Calculated properties

formula, space group, functional, remark, total spin moment [μB/formula unit]
SnGeTe2, "R3m, no. 160", r2SCAN+rVV10, -, 0.00
CsMgP, "P4/nmm, no. 129", HSEsol, -, 0.00
Fe3CoMn2, "C2/m, no. 12", r2SCAN, another spin order may be lower, 14.96
Ba2MnSO6, "P4/mmm, no. 123", HSE06, not the ground state, 3.87
Ba2Bi2O5, "P21/c, no. 14", r2SCAN, -, 0.00
YAgS2, "I41md, no. 109", r2SCAN+rVV10, -, 0.00
Cs4KAu3Cl2, "P4mm, no. 99", r2SCAN+rVV10, -, 0.00
Na2HgF6, "Pnnm, no. 58", r2SCAN, -, 2.00
NaCl, Cmcm, r2SCAN, -, 0.00
MnInAl2, "P42/mnm, no. 136", r2SCAN, -, 0.00
RaBe3O4, "P-62c, no. 190", r2SCAN, -, 0.00
Zr3SbO8, "P1, no. 1", r2SCAN, -, 0.00